First-principles data

With r2SCAN+rVV10, we obtain for La2MgPtO6 [P21/c] a cell volume V (Z = 2) of 246.8 Å³.
With DFT-PBE, we obtain for MgCu5O6 [Cm] a unit cell volume of 281.3 Å³ and a number of formula units Z of 2.
Calculations on NbWSSe3 [Pmm2] with GFN1-xTB (tight binding) yield a unit cell volume of 211.8 Å³ and a number of atoms in the cell of 12.
With DFT-r2SCAN, we obtain for GdCuOSe [P4/nmm] a conventional cell volume of 133.6 Å³ and a number of formula units Z of 2.